DFT results

TaC on ZnTe(110)
functional: r2SCAN
specific interfacial energy: 1.49 J/m^2

LaAuGe [P63mc], electrons
functional: r2SCAN with spin–orbit coupling
remark: The undoped crystal's own electrons and holes change the coefficient by 10 μV/K or more up to 10²¹ per cm³ at 300 K, up to 10²¹ at 600 K and up to 10²¹ at 900 K, and the second set's often at heavier doping and lower temperature too. Those values hang on the overlap, and on giving electrons and holes the same relaxation time. r2SCAN can close a real gap
S at carrier concentration 1e+18 cm⁻³ and T = 900 K: -7 uV/K
S at carrier concentration 1e+20 cm⁻³ and T = 900 K: -11 uV/K
S at carrier concentration 1e+21 cm⁻³ and T = 900 K: -34 uV/K

hafnium zirconium sulfide (Hf3ZrS8) [R-3m], +3.6% axial strain along [1-100] at fixed cross-section
functional: r2SCAN+D3(BJ)
harmonic mean of the directional hole effective masses: 0.838 mₑ
longitudinal stress in uniaxial tension (+) or compression (−): 4.953 GPa

lead zirconium titanium oxide (Pb5ZrTi4O15) [Cmm2], holes
functional: r2SCAN with spin–orbit coupling
S at carrier concentration 1e+18 cm⁻³ and T = 600 K: 576 uV/K
S at carrier concentration 1e+19 cm⁻³ and T = 600 K: 378 uV/K
S at carrier concentration 1e+20 cm⁻³ and T = 600 K: 191 uV/K
S at carrier concentration 1e+21 cm⁻³ and T = 600 K: 57 uV/K

CaSiTeO6 [P312], holes
functional: HSE06 with spin–orbit coupling
remark: The holes are so heavy that they may hop rather than move in bands, which the calculation assumes
S at carrier concentration 1e+18 cm⁻³ and T = 300 K: 826 uV/K
S at carrier concentration 1e+19 cm⁻³ and T = 300 K: 628 uV/K
S at carrier concentration 1e+20 cm⁻³ and T = 300 K: 429 uV/K
S at carrier concentration 1e+21 cm⁻³ and T = 300 K: 232 uV/K

Rb2CrPu3O12 [C2/m]
functional: r2SCAN+U
magnetization: 0.31 T

lithium uranium chloride (LiUCl6) [C2]
functional: r2SCAN+rVV10
energy above hull (E_hull): 10 meV/atom
cohesive energy: 3.97 eV per atom
density: 3.64 g/cc
formation energy E_f calculated with spin–orbit coupling (SOC): -2.049 eV per atom

intermetallic Ba5Mg [C2/m]
functional: MACE-MPA-0 (machine-learned potential)
V/N: 55.5 Å³/atom

rubidium titanium fluoride (Rb2TiF6) [P6_3mc]
functional: r2SCAN
powder SHG coefficient: 0.05 pm/V
largest second-harmonic generation d coefficient for all-parallel polarisations: 0.06 pm/V
Miller's delta: 0.031 pm/V

lithium zinc tin selenide (Li2ZnSnSe4) [Pc], at the r²SCAN equilibrium geometry
functional: CAM-B3LYP
computed energy gap: 5.11 eV
expt.: band gap 1.87 eV (monoclinic)

Fr2SeI4 [I4/mmm]
functional: HSE06
computed energy gap: 2.41 eV

trigonal PtS2(0001)/t-HfO2(101)
functional: r2SCAN+rVV10
work of separation W_sep: 0.704 J/m^2
smallest cross-interface atomic separation: 2.84 Å
interfacial dipole: -0.552 eV

BL AgInP2Se6
functional: r2SCAN+rVV10
interlayer normal stiffness: 43.6 GPa/nm
shear-mode force constant per unit area: 16.9 GPa/nm
van der Waals gap (nucleus to nucleus): 3.187 Å

cobalt arsenide (Co2As) [Amm2]
functional: r2SCAN
bulk elastic modulus: 171 GPa

hcp Co [P63/mmc], spins parallel
functional: r2SCAN
net magnetic moment μ: 1.78 μB/atom
expt.: Co (P63/mmc): saturation moment per atom 1.72 μB (from saturation magnetisation)

rubidium cerium uranium sulfide (Rb3CeU2S6) [C2/m]
functional: r2SCAN+rVV10
energy above hull (E_hull): 0.0 meV/atom
cohesive energy: 4.99 eV per atom
density: 5.10 g/cc
formation energy E_f calculated with spin–orbit coupling (SOC): -1.866 eV per atom